Simulation summary

[GGA-PBEsol] tetragonal YNbO4 (I4_1/a): unit cell volume = 291.2 Å³, number of formula units Z = 4
[r²SCAN] VTa2NbC4 (Pmm2): unit cell volume (Z = 1) = 85.76 Å³, volume per atom = 10.72 Å³